Compound	Space group	Theory	Unit cell volume [Å³]	Number of atoms in the cell	Volume per atom [Å³]
MnRe3Ga4Si4	I4mm	HISS	314.1	24	13.09